Simulation summary

Compound; Space group; Theory; Result
orthorhombic Sr2RhPtSn4; Amm2, orthorhombic; DFT-r2SCAN; V_zz(Rh) -3.19 ×10²¹ V/m²
cubic LaMn3Ga4O12; Im-3, cubic; DFT-HSE06; calculated direct band gap 4.40 eV
TiIrP; F-43m; DFT-r2SCAN; "mass density 9.38 g/cm³; E_compound − E_competing phases 68 meV atom⁻¹; cohesion energy 6.12 eV per atom"
tetragonal Li4PoTe; P4/mmm, tetragonal; PET-MAD-S 1.6 (machine-learned potential); V/N 24.0 Å³/atom